Computed values

DFT-r2SCAN predicts that Ti2Fe3Zn (P63/mmc) has an average atomic basin volume of titanium from Bader analysis of 11.2 Å^3, an average atomic basin volume of iron from Bader analysis of 14.6 Å^3 and an average atomic basin volume of zinc from Bader analysis of 14.3 Å^3. r2SCAN+rVV10 predicts that K3Tl3HgBr8 (R-3m) has an average atomic basin volume of potassium from Bader analysis of 21.9 Å^3, an average atomic basin volume of thallium from Bader analysis of 33.3 Å^3, an average atomic basin volume of mercury from Bader analysis of 21.6 Å^3 and an average atomic basin volume of bromine from Bader analysis of 40.7 Å^3. DFT-r2SCAN gives CaCoN3 (Pmma) an average atomic basin volume of calcium from Bader analysis of 12.8 Å^3, an average atomic basin volume of cobalt from Bader analysis of 13.7 Å^3 and an average atomic basin volume of nitrogen from Bader analysis of 14.3 Å^3. r2SCAN+rVV10 gives C14H16Ag2F6N6O8S2 (C2/m) an average atomic basin volume of silver from Bader analysis of 21.2 Å^3, an average atomic basin volume of carbon from Bader analysis of 8.6 Å^3, an average atomic basin volume of oxygen from Bader analysis of 17.6 Å^3, an average atomic basin volume of nitrogen from Bader analysis of 13.6 Å^3, an average atomic basin volume of hydrogen from Bader analysis of 4.8 Å^3 and an average atomic basin volume of sulfur from Bader analysis of 4.8 Å^3. DFT-r2SCAN predicts that Fe5Pd6Cu (Immm) has an average atomic basin volume of iron from Bader analysis of 11.0 Å^3, an average atomic basin volume of palladium from Bader analysis of 16.2 Å^3 and an average atomic basin volume of copper from Bader analysis of 11.4 Å^3. DFT-r2SCAN gives Rh4Sn3As (Pm) an average atomic basin volume of rhodium from Bader analysis of 18.1 Å^3, an average atomic basin volume of tin from Bader analysis of 17.8 Å^3 and an average atomic basin volume of arsenic from Bader analysis of 16.8 Å^3. r2SCAN+rVV10 predicts that CsYFeS3 (P21/m) has an average atomic basin volume of cesium from Bader analysis of 36.4 Å^3, an average atomic basin volume of yttrium from Bader analysis of 14.3 Å^3, an average atomic basin volume of iron from Bader analysis of 12.4 Å^3 and an average atomic basin volume of sulfur from Bader analysis of 31.9 Å^3. DFT-r2SCAN predicts that NiPt6Au (P4/mmm) has an average atomic basin volume of nickel from Bader analysis of 9.8 Å^3, an average atomic basin volume of platinum from Bader analysis of 15.9 Å^3 and an average atomic basin volume of gold from Bader analysis of 15.5 Å^3. DFT-r2SCAN predicts that YFeCo2 (R-3m) has an average atomic basin volume of yttrium from Bader analysis of 14.6 Å^3, an average atomic basin volume of iron from Bader analysis of 14.1 Å^3 and an average atomic basin volume of cobalt from Bader analysis of 15.5 Å^3. DFT-r2SCAN predicts that ZrMnNi4 (F-43m) has an average atomic basin volume of zirconium from Bader analysis of 13.0 Å^3, an average atomic basin volume of manganese from Bader analysis of 12.5 Å^3 and an average atomic basin volume of nickel from Bader analysis of 12.8 Å^3. DFT-r2SCAN predicts that Hf4GeP (P4/mcc) has an average atomic basin volume of hafnium from Bader analysis of 17.6 Å^3, an average atomic basin volume of germanium from Bader analysis of 20.8 Å^3 and an average atomic basin volume of phosphorus from Bader analysis of 19.3 Å^3. DFT-r2SCAN predicts that CaTeF6 (C2/m) has an average atomic basin volume of calcium from Bader analysis of 12.1 Å^3, an average atomic basin volume of tellurium from Bader analysis of 13.2 Å^3 and an average atomic basin volume of fluorine from Bader analysis of 18.1 Å^3. r2SCAN+rVV10 gives C5H12CuN2O4 (P-1) an average atomic basin volume of nitrogen from Bader analysis of 7.0 Å^3, an average atomic basin volume of hydrogen from Bader analysis of 6.0 Å^3, an average atomic basin volume of copper from Bader analysis of 11.4 Å^3, an average atomic basin volume of carbon from Bader analysis of 8.0 Å^3 and an average atomic basin volume of oxygen from Bader analysis of 14.3 Å^3. DFT-r2SCAN predicts that RhPt5In2 (Pbam) has an average atomic basin volume of rhodium from Bader analysis of 15.2 Å^3, an average atomic basin volume of platinum from Bader analysis of 17.4 Å^3 and an average atomic basin volume of indium from Bader analysis of 12.8 Å^3. DFT-r2SCAN gives SrMgIn (C2/m) an average atomic basin volume of strontium from Bader analysis of 23.0 Å^3, an average atomic basin volume of magnesium from Bader analysis of 19.4 Å^3 and an average atomic basin volume of indium from Bader analysis of 50.4 Å^3. DFT-r2SCAN predicts that IrCu4Zn4 (I4/mmm) has an average atomic basin volume of iridium from Bader analysis of 18.9 Å^3, an average atomic basin volume of copper from Bader analysis of 12.2 Å^3 and an average atomic basin volume of zinc from Bader analysis of 11.6 Å^3. r2SCAN+rVV10 gives C6H12N2O8S2 (P-1) an average atomic basin volume of carbon from Bader analysis of 10.6 Å^3, an average atomic basin volume of hydrogen from Bader analysis of 3.4 Å^3, an average atomic basin volume of oxygen from Bader analysis of 17.2 Å^3, an average atomic basin volume of nitrogen from Bader analysis of 12.7 Å^3 and an average atomic basin volume of sulfur from Bader analysis of 3.7 Å^3. DFT-r2SCAN predicts that La2MgNi4Si3 (P-4m2) has an average atomic basin volume of lanthanum from Bader analysis of 20.5 Å^3, an average atomic basin volume of magnesium from Bader analysis of 6.0 Å^3, an average atomic basin volume of nickel from Bader analysis of 16.6 Å^3 and an average atomic basin volume of silicon from Bader analysis of 17.8 Å^3. r2SCAN+rVV10 gives C18H28CoN6O12 (P-1) an average atomic basin volume of nitrogen from Bader analysis of 12.4 Å^3, an average atomic basin volume of hydrogen from Bader analysis of 5.2 Å^3, an average atomic basin volume of cobalt from Bader analysis of 9.4 Å^3, an average atomic basin volume of carbon from Bader analysis of 7.5 Å^3 and an average atomic basin volume of oxygen from Bader analysis of 16.8 Å^3. DFT-r2SCAN predicts that MgSc2Nb3N6 (C2/m) has an average atomic basin volume of magnesium from Bader analysis of 4.5 Å^3, an average atomic basin volume of scandium from Bader analysis of 8.5 Å^3, an average atomic basin volume of niobium from Bader analysis of 11.0 Å^3 and an average atomic basin volume of nitrogen from Bader analysis of 12.4 Å^3. DFT-r2SCAN gives Sc4RuPt2 (R-3m) an average atomic basin volume of scandium from Bader analysis of 11.2 Å^3, an average atomic basin volume of ruthenium from Bader analysis of 22.4 Å^3 and an average atomic basin volume of platinum from Bader analysis of 33.1 Å^3. DFT-r2SCAN gives cubic Li3Bi an average atomic basin volume of lithium from Bader analysis of 4.1 Å^3 and an average atomic basin volume of bismuth from Bader analysis of 62.9 Å^3. r2SCAN+rVV10 gives Ba3CaPd2 (C2/m) an average atomic basin volume of barium from Bader analysis of 42.0 Å^3, an average atomic basin volume of calcium from Bader analysis of 31.2 Å^3 and an average atomic basin volume of palladium from Bader analysis of 44.7 Å^3. r2SCAN+rVV10 gives HfZr2S6 (C2/m) an average atomic basin volume of hafnium from Bader analysis of 12.1 Å^3, an average atomic basin volume of zirconium from Bader analysis of 12.2 Å^3 and an average atomic basin volume of sulfur from Bader analysis of 27.9 Å^3.